Computed values

crystal  space group  system  method  result  observed
V5W4Fe  P4/mmm  -  DFT (r2SCAN)  elastic constant (C11) 380 GPa; elastic constant (C12) 161 GPa; elastic constant (C13) 145 GPa; elastic constant (C33) 383 GPa; elastic constant (C44) 66.2 GPa; elastic constant (C66) 63.3 GPa  -
Hf2TiSiO8  Cmm2  -3% biaxial strain in the (001) plane  DFT (LDA)  hole mass (harmonic mean over directions) 2.046 m_e  -
CaBi2ZrO6  R3  -  DFT (r2SCAN)  quadrupole coupling size (Zr) 30.7 MHz; highest NQR line (Zr) 9.20 MHz  -
ZnS  #186  -  DFT (r2SCAN)  mean Bader charge (Zn) 0.96 e; mean Bader charge (S) -0.96 e  -
LaAu4Si2  #65  -  DFT (r2SCAN)  colour CIELAB (L*) 77; colour CIELAB (a*) -2; colour CIELAB (b*) 1; colour CIELAB (C*) 2  -
FeAl  P4/mmm  -  DFT (r2SCAN)  bulk modulus 110 GPa  FeAl (B2, Pm-3m): bulk modulus 152 GPa
Ca2Rh12Si7  P-6  -  DFT (r2SCAN)  interband ε2 (3 eV) 13; interband ε2 (5 eV) 6.2  -
PtGa2O5  #12  -  hybrid DFT (HSE06)  calculated least direct gap 3.69 eV  -
Ti2CuPb  #123  -  PET-OMat-S (machine-learned potential)  elastic constant C44 76.66 GPa; Poisson's ratio (Hill average) 0.306; longitudinal speed of sound in a polycrystal 4.284 km/s; transverse speed of sound in a polycrystal 2.266 km/s; elastic Debye temperature 291.2 K  -
Ba2Ca2Zn  #139  -  DFT (r2SCAN)  resistivity times mean free path along worst axis 56.9 ×10⁻¹⁶ Ω m²; spin polarisation of current -13 %  -
BaCaOsO6  #149  -  DFT (r2SCAN)  energy above hull 37 meV/atom; cohesive energy 5.31 eV/atom; density 5.19 g/cm³; formation energy with spin-orbit coupling -2.052 eV/atom  -
Zr2TiSe6(20-1) slab  #12  terminated by 3 Se, with Zr2Ti beneath, from the bulk band edges  r2SCAN+rVV10  surface ionization energy 5.74 eV  -